Ag₄I₃Br in Pm-3m; r²SCAN+rVV10; unit cell volume: 215.1 Å³; number of formula units Z: 1; volume per atom: 26.89 Å³
PbB₂ZrO₆ in R-3; DFT (r2SCAN); unit cell volume (hexagonal axes, 30 atoms): 372.4 Å³; volume per atom: 12.41 Å³
Na₂O in P4₂/mnm; PBEsol+D3(BJ); unit cell volume (Z = 2): 95.63 Å³; volume per atom: 15.94 Å³
Mg3Sb in Pm-3m; rSCAN; unit cell volume: 89.53 Å³; number of formula units Z: 1; volume per atom: 22.38 Å³